Calculated properties

[r2SCAN meta-GGA] Y₈CO₄N₃ (R3̄m): ΔE_hull = 11 meV/atom, cohesive energy per atom = 6.59 eV per atom, electronic DOS g(EF) = 0.23 per eV per atom, band-structure Sommerfeld coefficient γ_band = 8.6 mJ/(mol K²), density ρ = 5.96 g cm⁻³
[r2SCAN meta-GGA] TaNb (Cmmm): ΔE_hull = 9 meV/atom, cohesive energy per atom = 7.19 eV per atom, electronic DOS g(EF) = 1.34 per eV per atom, band-structure Sommerfeld coefficient γ_band = 6.32 mJ/(mol K²), density ρ = 12.6 g cm⁻³, DFT+SOC formation energy = 0.001 eV per atom [experiment: Nb0.5Ta0.5 (alloy, Im-3m): Sommerfeld coefficient 6.3 mJ/(mol K²)]
[r2SCAN meta-GGA] Ca₂Fe₆P₅ (I4/mmm): ΔE_hull = 44 meV/atom, cohesive energy per atom = 4.39 eV per atom, electronic DOS g(EF) = 0.35 per eV per atom, band-structure Sommerfeld coefficient γ_band = 10.9 mJ/(mol K²), density ρ = 4.74 g cm⁻³
[r2SCAN meta-GGA] A15 V3Ga (Pm-3n): ΔE_hull = 29 meV/atom, cohesive energy per atom = 4.46 eV per atom, electronic DOS g(EF) = 0.85 per eV per atom, band-structure Sommerfeld coefficient γ_band = 8.04 mJ/(mol K²), density ρ = 6.62 g cm⁻³ [experiment: Sommerfeld coefficient 96.8 mJ/(mol K²), density 6.6 g/cm³ (A15 (Cr3Si type))]
[PBEsol+DMFT] ScNbP2 (R-3m), on the lattice of ScZrP2: Sommerfeld parameter γ = 4.724 mJ/(mol K²)
[PBEsol+DMFT] Cs₂Rh₂NiS₄ (Fmmm): Sommerfeld parameter γ = 21.888 mJ/(mol K²)
[r2SCAN meta-GGA] Sc₂HfZr (Pmm2): ΔE_hull = 83 meV/atom, cohesive energy per atom = 4.96 eV per atom, electronic DOS g(EF) = 1.26 per eV per atom, band-structure Sommerfeld coefficient γ_band = 11.92 mJ/(mol K²), density ρ = 6.29 g cm⁻³, DFT+SOC formation energy = 0.067 eV per atom
[r2SCAN meta-GGA] Mg₂In₈Bi (P4/mmm): cohesive energy per atom = 2.29 eV per atom, electronic DOS g(EF) = 0.41 per eV per atom, band-structure Sommerfeld coefficient γ_band = 10.6 mJ/(mol K²), density ρ = 6.72 g cm⁻³, DFT+SOC formation energy = -0.025 eV per atom
[PBEsol+DMFT] CaFeSi₂ (Cmcm), pressurized to 10 GPa: Sommerfeld parameter γ = 9.460 mJ/(mol K²)
[r2SCAN+U] Rb2Cu3CrF12 (C2/m): ΔE_hull = 6 meV/atom, electronic DOS g(EF) = 0.20 per eV per atom, band-structure Sommerfeld coefficient γ_band = 8.5 mJ/(mol K²), density ρ = 4.04 g cm⁻³
[PBEsol+DMFT] Sc₅Co₄Ga (P4/mmm): Sommerfeld parameter γ = 21.43 mJ/(mol K²)
[r2SCAN, harmonic] ScGeSi (Cmcm): r2SCAN vibrational entropy at 298 K = 84.3 J/(mol K), highest Γ-point phonon frequency without LO-TO splitting (r2SCAN) = 435 cm^-1, largest-magnitude imaginary frequency in the r2SCAN phonon spectrum (shown as negative, 0 if none) = 0 cm^-1, min ω_opt(Γ) (r2SCAN, < 0 if imaginary) = 103 cm^-1, r²SCAN mean phonon frequency = 211 cm^-1, r2SCAN-calculated energy of zero-point motion = 39.2 meV/atom
[r2SCAN meta-GGA] La₂RuSn₂ (C2/m): ΔE_hull = 76 meV/atom, cohesive energy per atom = 4.80 eV per atom, electronic DOS g(EF) = 0.69 per eV per atom, band-structure Sommerfeld coefficient γ_band = 8.15 mJ/(mol K²), density ρ = 7.44 g cm⁻³, DFT+SOC formation energy = -0.671 eV per atom
[r2SCAN meta-GGA] Gd₂ZnGa₃ (Cm): ΔE_hull = 16 meV/atom, cohesive energy per atom = 3.68 eV per atom, electronic DOS g(EF) = 0.23 per eV per atom, band-structure Sommerfeld coefficient γ_band = 3.18 mJ/(mol K²), density ρ = 8.07 g cm⁻³
[r2SCAN meta-GGA] RuRhZnSb (F4̄3m): ΔE_hull = 99 meV/atom, cohesive energy per atom = 4.20 eV per atom, electronic DOS g(EF) = 0.44 per eV per atom, band-structure Sommerfeld coefficient γ_band = 4.16 mJ/(mol K²), density ρ = 10.85 g cm⁻³, DFT+SOC formation energy = -0.254 eV per atom
[r2SCAN meta-GGA] Li₂YSbO (P4/mmm): ΔE_hull = 75 meV/atom, cohesive energy per atom = 4.34 eV per atom, electronic DOS g(EF) = 0.011 per eV per atom, band-structure Sommerfeld coefficient γ_band = 0.10 mJ/(mol K²), density ρ = 4.66 g cm⁻³, DFT+SOC formation energy = -1.805 eV per atom
[r2SCAN meta-GGA] Hf₃CoGa₃ (C2/m): ΔE_hull = 46 meV/atom, cohesive energy per atom = 5.14 eV per atom, electronic DOS g(EF) = 0.55 per eV per atom, band-structure Sommerfeld coefficient γ_band = 9.10 mJ/(mol K²), density ρ = 11.09 g cm⁻³, DFT+SOC formation energy = -0.520 eV per atom
[r2SCAN meta-GGA] TiNb₃Mn₄ (P4/mmm): cohesive energy per atom = 4.63 eV per atom, electronic DOS g(EF) = 0.47 per eV per atom, band-structure Sommerfeld coefficient γ_band = 8.96 mJ/(mol K²), density ρ = 8.15 g cm⁻³
[DFT (PBEsol)] SiC₃ (P31m): average linear thermal expansion coefficient at 300 K = 1.890 ppm/K, Grüneisen coefficient at a temperature of 300 K = 0.727, isobaric heat capacity Cp at T = 300 K = 44.24 J/(mol K), entropy at 298.15 K = 23.960 J/(mol K)
[r2SCAN meta-GGA] Zr₆Cu₇Zn₁₆ (Fm3̄m): ΔE_hull = 0.0 meV/atom, cohesive energy per atom = 3.21 eV per atom, electronic DOS g(EF) = 0.43 per eV per atom, band-structure Sommerfeld coefficient γ_band = 29.9 mJ/(mol K²), density ρ = 7.85 g cm⁻³
[r2SCAN meta-GGA] monoclinic wolframite-type copper tungstate (CuWO4): vibrational contribution to the entropy at 50 K = 7.2 J/(mol K), vibrational contribution to the entropy at 100 K = 28.2 J/(mol K), vibrational contribution to the entropy at 200 K = 74.4 J/(mol K), vibrational contribution to the entropy at 298 K = 114.0 J/(mol K), vibrational contribution to the entropy at 600 K = 201.6 J/(mol K), vibrational contribution to the entropy at 1000 K = 274.2 J/(mol K) [experiment: CuWO4 (P-1): standard entropy 129 J/(mol K) (298 K)]
[PBEsol+DMFT] Ti₄N₃O (Cmmm): Sommerfeld parameter γ = 9.408 mJ/(mol K²)
[r2SCAN meta-GGA] Sc₃S₄ (C2/m): vibrational contribution to the entropy at 50 K = 7.7 J/(mol K), vibrational contribution to the entropy at 100 K = 40.6 J/(mol K), vibrational contribution to the entropy at 200 K = 117.6 J/(mol K), vibrational contribution to the entropy at 298 K = 176.4 J/(mol K), vibrational contribution to the entropy at 600 K = 291.2 J/(mol K), vibrational contribution to the entropy at 1000 K = 378.7 J/(mol K)
[PBEsol+DMFT] W4Ru3Ir (Fmm2): Sommerfeld parameter γ = 19.688 mJ/(mol K²)